Calculated properties

compound; symmetry; theory; remark; result
monoclinic Cu2HgGeTe3S; Cm, monoclinic; r2SCAN+rVV10; may be too low, without LO-TO splitting; maximum phonon frequency 329 cm^-1
monoclinic Ag2Te2S; C2/m, monoclinic; r2SCAN+rVV10; -; "maximum phonon frequency 311 cm^-1; phonon band center 112 cm^-1; Debye temperature from the mean lattice vibrational frequency 216 K; max. phononic bandgap width 46 cm^-1; zero-point vibrational energy 20.9 meV per atom; constant-volume specific heat capacity at 298 K 0.239 J/g·K"
orthorhombic Li2(N2H4)(BH4)2; P212121, orthorhombic; r2SCAN+rVV10; -; "maximum phonon frequency 3475 cm^-1; highest LO phonon frequency at Γ 3475 cm^-1; phonon band center 1145 cm^-1; Debye temperature from the mean lattice vibrational frequency 2196 K; max. phononic bandgap width 917 cm^-1; zero-point vibrational energy 212.9 meV per atom"
monoclinic MnSc2Se4; C2/m, monoclinic; r2SCAN; -; "maximum phonon frequency 311 cm^-1; highest LO phonon frequency at Γ 308 cm^-1; phonon band center 157 cm^-1; Debye temperature from the mean lattice vibrational frequency 300 K; max. phononic bandgap width 0 cm^-1; zero-point vibrational energy 29.1 meV per atom"
Magnéli phase Ti7O13; -; r2SCAN+U; -; "maximum phonon frequency 829 cm^-1; highest LO phonon frequency at Γ 829 cm^-1; phonon band center 383 cm^-1; Debye temperature from the mean lattice vibrational frequency 734 K; max. phononic bandgap width 0 cm^-1; zero-point vibrational energy 71.2 meV per atom"
trigonal SrSnTeO6; P312, trigonal; r2SCAN; -; "maximum phonon frequency 708 cm^-1; highest LO phonon frequency at Γ 708 cm^-1; phonon band center 374 cm^-1; Debye temperature from the mean lattice vibrational frequency 717 K; max. phononic bandgap width 82 cm^-1; zero-point vibrational energy 69.5 meV per atom"
Ca3MgFe2(CO3)6; P-1; r2SCAN+U; -; "maximum phonon frequency 1572 cm^-1; highest LO phonon frequency at Γ 1572 cm^-1; phonon band center 557 cm^-1; Debye temperature from the mean lattice vibrational frequency 1068 K; max. phononic bandgap width 283 cm^-1; zero-point vibrational energy 103.5 meV per atom"
orthorhombic Ba6Mg7F26; Immm, orthorhombic; r2SCAN; -; "maximum phonon frequency 583 cm^-1; highest LO phonon frequency at Γ 583 cm^-1; phonon band center 261 cm^-1; Debye temperature from the mean lattice vibrational frequency 500 K; max. phononic bandgap width 0 cm^-1; zero-point vibrational energy 48.5 meV per atom"
CaBi2O5; Cmcm; r2SCAN; "has imaginary modes; may be too low, without LO-TO splitting"; maximum phonon frequency 573 cm^-1
tetragonal Ag3AsSe4; I-42m, tetragonal; r2SCAN+rVV10; "has imaginary modes; may be too low, without LO-TO splitting"; maximum phonon frequency 264 cm^-1
monoclinic InGeF7; P21, monoclinic; r2SCAN; -; "maximum phonon frequency 724 cm^-1; highest LO phonon frequency at Γ 724 cm^-1; phonon band center 311 cm^-1; Debye temperature from the mean lattice vibrational frequency 598 K; max. phononic bandgap width 44 cm^-1; zero-point vibrational energy 57.9 meV per atom"
tetragonal RbLaSi(CN2)4; I-4, tetragonal; r2SCAN; -; "maximum phonon frequency 2277 cm^-1; highest LO phonon frequency at Γ 2256 cm^-1; phonon band center 587 cm^-1; Debye temperature from the mean lattice vibrational frequency 1126 K; max. phononic bandgap width 797 cm^-1; zero-point vibrational energy 109.2 meV per atom"